DFT results

| Formula | Symmetry | Theory | Result |
|---|---|---|---|
| monoclinic Ge₂PtSe₆ | C2/m | r2SCAN+rVV10 | cell volume (18 atoms) 408.0 Å³; volume per atom 22.67 Å³ |
| rhombohedral Cd₅SSe₃Te | R3m | PBEsol | cell volume (hexagonal axes) 856.1 Å³; number of formula units Z 3; volume per atom 28.54 Å³ |
| cubic K₂InBiI₆ | Fm3̄m | AM05 | cell volume (40 atoms) 1975 Å³; volume per atom 49.37 Å³ |
| rhombohedral SrCoV₃O₈ | R3̄m | PBE+U | cell volume (hexagonal axes, 39 atoms) 557.7 Å³ |